Calculated properties

| Crystal | Symmetry | Theory | Result |
|---|---|---|---|
| Mg$_{3}$(AsO$_{4}$)$_{2}$ (magnesium arsenate) | Cmce, No. 64 | r2SCAN shifted to the HSE06 gap | long-wavelength refractive index 1.73; ε$_{∞}$ 2.99; refractive index at 589 nm 1.75; optical anisotropy Δn in the long-wavelength limit 0.014; Δn(589 nm) 0.014; Abbe number 56 |
| PS$_{2}$ScSe$_{2}$ | P$\bar{1}$, No. 2 | r2SCAN+rVV10 shifted to the HSE06 gap | long-wavelength refractive index 2.54; ε$_{∞}$ 6.47; refractive index at 589 nm 2.78; optical anisotropy Δn in the long-wavelength limit 0.275; Δn(589 nm) 0.363; E$_{onset}$ (direct absorption, α = 1/μm) 2.25 eV |